Task: estimate the r2SCAN meta-GGA result for Y2Ni4AsP3 (#115).
Answer: mean Bader basin volume (Y) 14.2 Å³, mean Bader basin volume (Ni) 12.2 Å³, mean Bader basin volume (As) 16.6 Å³ and mean Bader basin volume (P) 17.3 Å³

Q: What does HSE06 hybrid DFT give for a carbon–zinc defect pair (C_Al–Zn_Al) in corundum (Al2O3)?
A: The transition level above valence band (+3/+2) is 0.21 eV, the transition level below conduction band (+3/+2) is 7.90 eV, the transition level above valence band (+2/+1) is 0.55 eV, the transition level below conduction band (+2/+1) is 7.55 eV, the transition level above valence band (+1/0) is 1.08 eV and the transition level below conduction band (+1/0) is 7.02 eV.